Computed values

Q: What does r²SCAN+U give for Pb2MnTeO6 (space group Fm-3m)?
A: The volumetric elastic modulus is 140 GPa.

Q: What does r2SCAN meta-GGA give for B2 PbS?
A: The volumetric elastic modulus is 63 GPa.
Measurements on PbS (galena, Fm-3m) find a bulk modulus of 59.3 GPa (single crystal, 298 K, from single-crystal elastic constants).

Task: estimate the r²SCAN+U result for TaMo2O6 (space group P4_2nm).
Answer: volumetric elastic modulus 237 GPa